First-principles data

Formula & Space group & Functional & Result \\
\hline
Ta$_{3}$Br$_{7}$ & Cmce, No. 64 & r2SCAN+rVV10 & elastic constant (C44) 17.1 GPa; elastic constant (C55) 25.1 GPa; elastic constant (C66) 13.9 GPa \\
Cs$_{2}$KMn$_{3}$F$_{12}$ & C2/c, No. 15 & r2SCAN+U & elastic constant (C46) 0.6 GPa \\
Fe$_{4}$S$_{5}$ & P4/n, No. 85 & r2SCAN+rVV10 & elastic constant (C16) -2.6 GPa \\
BaNiF$_{5}$ & P2$_{1}$2$_{1}$2$_{1}$, No. 19 & r2SCAN+U & elastic constant (C11) 65.9 GPa; elastic constant (C12) 44.0 GPa; elastic constant (C13) 29.4 GPa; elastic constant (C22) 84.6 GPa; elastic constant (C23) 44.1 GPa; elastic constant (C33) 126 GPa \\